Calculated properties

Compound & Space group & Theory & Strongest infrared line in HSE06 [cm⁻¹] & Strength of the strongest infrared line in HSE06 [km/mol per formula unit] & Strength per volume of all the infrared lines in HSE06 [km/mol per Å³] & Share of the strongest infrared line in the strength of all, in HSE06 [%] & Highest vibration at Γ, without the longitudinal shift, in HSE06 [cm⁻¹] \\
\hline
Ca2Si & No. 225 & HSE06 hybrid DFT & 225 & 1705 & 18.49 & 100 & 225 \\